First-principles data

With DFT-r2SCAN, we obtain for CuVS3 (Pnma, orthorhombic) a volume of the unit cell (Z = 4) of 360.8 Å³.
With SevenNet-0 (machine-learned potential), we obtain for SiGe2N4 (P2_1/m, monoclinic) a volume of the unit cell of 167.2 Å³ and a number of atoms in the cell of 14.